Simulation summary

Task: estimate the r2SCAN result for Li2CdSiS4 (space group I-4).
Answer: valence-band hole effective mass within the ab plane 2.3 mₑ and hole mass parallel to the c-axis 1.6 mₑ

Q: What does r2SCAN give for MnScSi (space group Pnma)?
A: The formation energy is -0.68 eV per atom.

Q: What does HSE06 + SOC give for mobile holes (h⁺) in silicon monotelluride (space group Cmc21)?
A: The Seebeck coefficient S at T = 900 K and doping concentration 1e+18 cm⁻³ is 338 μV K⁻¹, the Seebeck coefficient S at T = 900 K and doping concentration 1e+19 cm⁻³ is 525 μV K⁻¹, the Seebeck coefficient S at T = 900 K and doping concentration 1e+20 cm⁻³ is 336 μV K⁻¹ and the Seebeck coefficient S at T = 900 K and doping concentration 1e+21 cm⁻³ is 150 μV K⁻¹.

Task: estimate the r2SCAN result for barium zirconium borate (space group R-3).
Answer: average Bader volume of Ba 24.6 Å^3, average Bader volume of Zr 10.0 Å^3, average Bader volume of B 1.6 Å^3 and average Bader volume of O 15.6 Å^3

Q: What does r2SCAN give for PdMnNb6 (space group Pm-3)?
A: The D_calc is 8.67 g/cm³, the E_hull (compound itself excluded from the hull) is 48 meV atom⁻¹, the atomisation energy per atom is 5.83 eV per atom and the DOS at EF is 1.22 per eV per atom.

Task: estimate the PBE0 result for SnCa6Sr6Si5 (space group P-6) (under biaxial strain of -0.75% in the (0001) plane).
Answer: calculated VBM–CBM gap 1.05 eV

Task: estimate the r2SCAN+rVV10 result for ZnSrCsCl5 (space group C2/c).
Answer: Sr NQCC (absolute value) 56.2 MHz, highest-frequency Sr NQR line 9.22 MHz, Vzz at the Zn nucleus -1.15 ×10²¹ V/m², asymmetry parameter of the electric field gradient at Zn 0.70, Zn NQCC (absolute value) 3.39 MHz and highest-frequency Zn NQR line 0.942 MHz

Q: What does r2SCAN give for Sn4Cu2Ba3 (space group C2/m)?
A: The minimum Cu–Sn interatomic distance is 2.58 Å, the minimum Ba–Cu interatomic distance is 3.60 Å and the minimum Ba–Sn interatomic distance is 3.63 Å.

Q: What does r2SCAN+rVV10 give for MoW2Se6 (space group P63/mcm)?
A: The magnetization M is 0.00 μB per atom.

Task: estimate the r2SCAN result for CaK2P4O12 (space group I-4).
Answer: volume per atom 14.1 Å^3/atom

Q: What does HSE06 give for magnesium nitride (space group P63/mmc) (remark: without LO-TO splitting)?
A: The highest-frequency Γ mode without LO–TO splitting is 696 cm-1.

Task: estimate the r2SCAN result for ZrCu2Zn (space group Fm-3m).
Answer: electron-phonon resistivity at 300 K 20.2 μΩ·cm

Q: What does HSE06 give for Si on V's site in AlVO4 (space group P-1) (site 2i at 0.2 0.1 0.84) (remark: further charges may be stable)?
A: The transition level ε(0/1+) measured from the VBM is 0.55 eV, the transition level ε(0/1+) measured down from the CBM is 4.16 eV, the transition level ε(1-/0) measured from the VBM is 1.28 eV and the transition level ε(1-/0) measured down from the CBM is 3.44 eV.

Q: What does r2SCAN+U give for MnNiNd2O6 double perovskite?
A: The root-mean-square displacement of manganese atoms along a at 298 K is 0.054 Å, the rms displacement of Mn along the b axis at 298 K is 0.055 Å, the root-mean-square displacement of manganese along the c axis at 298 K is 0.053 Å, the root-mean-square displacement of oxygen atoms along a at 298 K is 0.075 Å, the rms displacement of O along the b axis at 298 K is 0.078 Å and the root-mean-square displacement of oxygen along the c axis at 298 K is 0.075 Å.

Q: What does r2SCAN give for ScAlWO6 (space group P-31c) (at 300 K)?
A: The phonon frequency at 50% of cumulative κ_lat (grain size 100 nm) is 87 cm-1 and the phonon frequency at 90% of cumulative κ_lat (grain size 100 nm) is 258 cm-1.

Task: estimate the r2SCAN with HSE06 band edges result for an O vacancy in sodium orthoplumbate (space group P-1) (on the 2i (0.01, 0.69, 0.62) site) (remark: further charges may be stable).
Answer: zero-phonon energy for hole capture at a centre of charge 0 1.53 eV, lattice relaxation energy for hole capture by the 0 charge state 0.70 eV, mean energy of the phonons coupled to hole capture by a centre of charge 0 38 meV, lower limit on the Huang–Rhys factor for hole capture by a center of charge 0 18.2, classical barrier for nonradiative hole capture in charge state 0 0.24 eV and photoluminescence peak energy for radiative recombination of a valence-band hole with the defect in charge state 0 0.83 eV

Q: What does r2SCAN+rVV10 with HSE06 band edges give for a cubic ZnTe(100)/trigonal SrMg2As2(10-11) junction?
A: The valence band discontinuity ΔEv (positive if higher in ZnTe) is 0.0645 eV and the conduction band discontinuity ΔEc (positive if higher in ZnTe) is 0.240 eV.

Task: estimate the r2SCAN+rVV10 result for a Fe(110)/rutile-type TiO2(100) stack (remark: this method failed a lab check: a work of adhesion's change between two substrates).
Answer: work of separation 1.82 J m⁻², effective work of adhesion min(W_sep, 2γ_metal) 1.82 J m⁻² and θc 111 degrees

Task: estimate the r2SCAN result for AlGaNi4Zr2 (space group P-3m1).
Answer: average Bader volume of Zr 13.5 Å^3, average Bader volume of Ni 16.4 Å^3, average Bader volume of Ga 14.7 Å^3 and average Bader volume of Al 8.0 Å^3

Task: estimate the r2SCAN result for Li3AlGeO5 (space group Pna21) (remark: without LO-TO splitting).
Answer: highest-frequency Γ mode without LO–TO splitting 877 cm-1

Q: What does r2SCAN give for non-crystalline Co–B (82 at.% Co and 18 at.% B) (remark: a learned potential made the glass)?
A: The material density is 8.416 g/cm³, the ⟨CN⟩ is 12.25, the avg. bond length is 2.414 Å and the formation energy per atom (E_form) is 0.054 eV per atom.

Q: What does r2SCAN give for Y6As2P3S (space group C2/m)?
A: The shear modulus G is 62.9 GPa, the Young's modulus is 153 GPa, the Poisson ratio is 0.21, the D_calc is 4.82 g/cm³, the hydrostatic bulk modulus is 88.9 GPa and the Ranganathan–Ostoja-Starzewski anisotropy index is 0.40.

Task: estimate the r2SCAN result for NiMo5Ta6 (space group Immm).
Answer: electron occupation of the 5d subshell per tantalum atom 3.9, normalized first moment of the occupied Ta 5d projected density of states about EF -2.34 eV, electron occupation of the 4d subshell per molybdenum atom 5.4, normalized first moment of the occupied Mo 4d projected density of states about EF -2.18 eV, electron occupation of the 3d subshell per nickel atom 8.7 and normalized first moment of the occupied Ni 3d projected density of states about EF -2.41 eV

Task: estimate the r2SCAN with HSE06 band edges result for an Er-on-K antisite defect in ScEr3K4O8 (space group R-3m) (3a site (0, 0, 0), most favorable growth conditions for the defect) (remark: further charges may be stable).
Answer: defect formation energy at mid-gap 0.21 eV